{"formula": "Al₂BeCaB", "sg": "#107", "xc": "DFT (r2SCAN)", "ρ_calc [g/cm^3]": 2.57, "D(EF) [per eV per atom]": 0.17}
{"formula": "antimony oxybromide (SbOBr)", "sg": "#129", "xc": "DFT (r2SCAN)", "ρ_calc [g/cm^3]": 5.80, "cohesive energy per atom [eV per atom]": 3.29}